First-principles data

At the r²SCAN level, Sr2HfSnO6 [Fm-3m] shows a unit cell volume of 544.5 Å³, a number of atoms in the cell of 40 and a volume per atom of 13.61 Å³. At the r²SCAN level, Cr6CN3 [R3] shows a unit cell volume (hexagonal axes, Z = 3) of 290.7 Å³ and a volume per atom of 9.690 Å³. At the SevenNet-0 (machine-learned potential) level, NiAgCu2In2 [P-6m2] shows a unit cell volume (Z = 1) of 96.94 Å³ and a volume per atom of 16.16 Å³. At the r²SCAN level, KAu2Zn2 [I4/mmm] shows a unit cell volume (Z = 2) of 219.0 Å³. At the r2SCAN+rVV10 level, BiMoSbSe5 [Pbam] shows a unit cell volume of 829.8 Å³, a number of formula units Z of 4 and a volume per atom of 25.93 Å³. At the PET-OMAD-S (machine-learned potential) level, YSbO4 [Cmmm] shows a unit cell volume of 159.8 Å³, a number of atoms in the cell of 12 and a volume per atom of 13.32 Å³. At the r²SCAN level, Sr2Ca3Bi2O2 [P-4m2] shows a unit cell volume of 235.4 Å³ and a number of formula units Z of 1. According to r²SCAN, La2Ni2Ag [P4/mbm] has a unit cell volume (10 atoms) of 217.0 Å³ and a volume per atom of 21.70 Å³. According to vdW-DF-cx, TmPtOS2Cl [P-3m1] has a unit cell volume (12 atoms) of 222.1 Å³. According to PET-OMat-S (machine-learned potential), Ba2ZrS2Se2 [I4/mmm] has a unit cell volume of 415.5 Å³ and a number of formula units Z of 2. According to r²SCAN, Ti3Nb2Ge3 [P3] has a unit cell volume (Z = 2) of 261.3 Å³. At the r2SCAN+rVV10 level, stibioclaudetite (SbAsO3) shows a unit cell volume (Z = 4) of 317.4 Å³. According to PET-OMat-S (machine-learned potential), Pt2CoNi2Al5 [C2/m] has a unit cell volume (20 atoms) of 262.8 Å³ and a volume per atom of 13.14 Å³. According to GGA-PBEsol, SnGe [Pmma] has a unit cell volume of 114.3 Å³ and a number of formula units Z of 2. At the GGA-PBEsol level, NaGaSi2O6 clinopyroxene shows a unit cell volume (40 atoms) of 422.7 Å³. At the PBEsol, at 300 K with vibrations, on the crystal relaxed again in that level, scheelite-type BaMoO4 [I41/a] shows a unit cell volume (Z = 4) of 398.2 Å³. According to HSE12, LuTaC2 [R-3m] has a unit cell volume (hexagonal axes) of 149.8 Å³ and a number of formula units Z of 3. According to optB88-vdW, ZrTe [P4/nmm] has a unit cell volume (Z = 2) of 105.9 Å³. At the r²SCAN level, Sc8RuAg2 [C2/m] shows a unit cell volume (Z = 2) of 472.1 Å³. According to r2SCAN+U, MnFe2IrO6 [P-1] has a unit cell volume of 219.6 Å³, a number of formula units Z of 2 and a volume per atom of 10.98 Å³. According to PBE+U, Gd2Cu6As5 [I4/mmm] has a unit cell volume of 456.0 Å³ and a number of atoms in the cell of 26. According to GGA-PBEsol, K4InGa3S8 [P1] has a unit cell volume (16 atoms) of 416.1 Å³. At the GGA-PBEsol level, CdZn3Se4 [I-42m] shows a unit cell volume of 379.9 Å³, a number of formula units Z of 2 and a volume per atom of 23.74 Å³. At the r²SCAN level, Hf3Fe2CoPt6 [C2/m] shows a unit cell volume (24 atoms) of 367.9 Å³.